r²SCAN+rVV10 run on Ba2Te3O8 (C2/c) finished: mean atoms-in-molecules (AIM) charge on Ba = 1.66 e, mean atoms-in-molecules (AIM) charge on Te = 2.29 e, mean atoms-in-molecules (AIM) charge on O = -1.27 e
r²SCAN+rVV10 run on O (P4_2/mnm, no. 136) finished: mean atoms-in-molecules (AIM) charge on O = 0.00 e
r²SCAN+rVV10 run on Ba2Eu2Sb2O (I4/mmm, no. 139) finished: mean atoms-in-molecules (AIM) charge on Ba = 1.29 e, mean atoms-in-molecules (AIM) charge on Eu = 1.33 e, mean atoms-in-molecules (AIM) charge on Sb = -1.88 e, mean atoms-in-molecules (AIM) charge on O = -1.46 e
r²SCAN+rVV10 run on KSnCl3 (Pnma, no. 62) finished: mean atoms-in-molecules (AIM) charge on K = 0.87 e, mean atoms-in-molecules (AIM) charge on Sn = 1.28 e, mean atoms-in-molecules (AIM) charge on Cl = -0.72 e
r²SCAN run on Ba2MgB2S6 (C2/m) finished: mean atoms-in-molecules (AIM) charge on Ba = 1.53 e, mean atoms-in-molecules (AIM) charge on Mg = 1.71 e, mean atoms-in-molecules (AIM) charge on B = 1.77 e, mean atoms-in-molecules (AIM) charge on S = -1.39 e
r²SCAN run on La6Ru2Sn (C2/m, no. 12) finished: mean atoms-in-molecules (AIM) charge on La = 0.85 e, mean atoms-in-molecules (AIM) charge on Ru = -1.64 e, mean atoms-in-molecules (AIM) charge on Sn = -1.80 e
r²SCAN run on TiPdZn2 (F-43m) finished: mean atoms-in-molecules (AIM) charge on Ti = 1.38 e, mean atoms-in-molecules (AIM) charge on Pd = -1.20 e, mean atoms-in-molecules (AIM) charge on Zn = -0.09 e
r²SCAN run on Zr6TiAs2 (P-62m) finished: mean atoms-in-molecules (AIM) charge on Zr = 0.80 e, mean atoms-in-molecules (AIM) charge on Ti = -1.03 e, mean atoms-in-molecules (AIM) charge on As = -1.88 e
r²SCAN run on Sr6BiAl(BO3)6 (R-3, no. 148) finished: mean atoms-in-molecules (AIM) charge on Sr = 1.66 e, mean atoms-in-molecules (AIM) charge on Bi = 2.03 e, mean atoms-in-molecules (AIM) charge on Al = 2.61 e, mean atoms-in-molecules (AIM) charge on B = 2.39 e, mean atoms-in-molecules (AIM) charge on O = -1.61 e
r²SCAN+U run on CaNiO3 (P63/mmc) finished: mean atoms-in-molecules (AIM) charge on Ca = 1.67 e, mean atoms-in-molecules (AIM) charge on Ni = 1.47 e, mean atoms-in-molecules (AIM) charge on O = -1.05 e
r²SCAN+rVV10 run on Ag3At2Cl (Imm2, no. 44) finished: mean atoms-in-molecules (AIM) charge on Ag = 0.38 e, mean atoms-in-molecules (AIM) charge on At = -0.26 e, mean atoms-in-molecules (AIM) charge on Cl = -0.62 e
r²SCAN+rVV10 run on BiTe2Br4 (P-1, no. 2) finished: mean atoms-in-molecules (AIM) charge on Bi = 1.49 e, mean atoms-in-molecules (AIM) charge on Te = 0.34 e, mean atoms-in-molecules (AIM) charge on Br = -0.54 e
r²SCAN run on AgAu2Sn2 (Immm, no. 71) finished: mean atoms-in-molecules (AIM) charge on Ag = 0.03 e, mean atoms-in-molecules (AIM) charge on Au = -0.72 e, mean atoms-in-molecules (AIM) charge on Sn = 0.70 e
r²SCAN+rVV10 run on K3LiHf2Te6 (C2/m, no. 12) finished: mean atoms-in-molecules (AIM) charge on K = 0.78 e, mean atoms-in-molecules (AIM) charge on Li = 0.90 e, mean atoms-in-molecules (AIM) charge on Hf = 1.91 e, mean atoms-in-molecules (AIM) charge on Te = -1.18 e
r²SCAN+rVV10 run on C6H18O8P2Zn (C2/c) finished: mean atoms-in-molecules (AIM) charge on Zn = 1.42 e, mean atoms-in-molecules (AIM) charge on H = 0.23 e, mean atoms-in-molecules (AIM) charge on C = -0.21 e, mean atoms-in-molecules (AIM) charge on P = 3.65 e, mean atoms-in-molecules (AIM) charge on O = -1.45 e
r²SCAN+rVV10 run on C11H19ClN2Pd (P-1) finished: mean atoms-in-molecules (AIM) charge on N = -1.17 e, mean atoms-in-molecules (AIM) charge on H = 0.05 e, mean atoms-in-molecules (AIM) charge on Pd = 0.57 e, mean atoms-in-molecules (AIM) charge on C = 0.12 e, mean atoms-in-molecules (AIM) charge on Cl = -0.62 e
r²SCAN+rVV10 run on Sn3SbTe4 (I4/mmm, no. 139) finished: mean atoms-in-molecules (AIM) charge on Sn = 0.67 e, mean atoms-in-molecules (AIM) charge on Sb = 0.31 e, mean atoms-in-molecules (AIM) charge on Te = -0.58 e
r²SCAN run on MnAl2 (Cmcm) finished: mean atoms-in-molecules (AIM) charge on Mn = -0.76 e, mean atoms-in-molecules (AIM) charge on Al = 0.38 e
r²SCAN+rVV10 run on orthorhombic SiP2 (Pnma, no. 62) finished: mean atoms-in-molecules (AIM) charge on Si = 2.00 e, mean atoms-in-molecules (AIM) charge on P = -1.00 e
r²SCAN+U run on RbPbNpCl6 (P-31c, no. 163) finished: mean atoms-in-molecules (AIM) charge on Rb = 0.90 e, mean atoms-in-molecules (AIM) charge on Pb = 1.35 e, mean atoms-in-molecules (AIM) charge on Np = 2.11 e, mean atoms-in-molecules (AIM) charge on Cl = -0.73 e
r²SCAN run on Lu2FeGa8 (P4/mmm, no. 123) finished: mean atoms-in-molecules (AIM) charge on Lu = 1.43 e, mean atoms-in-molecules (AIM) charge on Fe = -0.25 e, mean atoms-in-molecules (AIM) charge on Ga = -0.33 e
r²SCAN run on η′-Cu6Sn5 finished: mean atoms-in-molecules (AIM) charge on Cu = -0.20 e, mean atoms-in-molecules (AIM) charge on Sn = 0.24 e
r²SCAN+rVV10 run on YAgNpS4 (Imma, no. 74) finished: mean atoms-in-molecules (AIM) charge on Ag = 0.51 e, mean atoms-in-molecules (AIM) charge on Y = 2.02 e, mean atoms-in-molecules (AIM) charge on Np = 2.04 e, mean atoms-in-molecules (AIM) charge on S = -1.14 e
r²SCAN run on Ca2YTaO6 (Pc, no. 7) finished: mean atoms-in-molecules (AIM) charge on Ca = 1.59 e, mean atoms-in-molecules (AIM) charge on Y = 2.23 e, mean atoms-in-molecules (AIM) charge on Ta = 3.00 e, mean atoms-in-molecules (AIM) charge on O = -1.40 e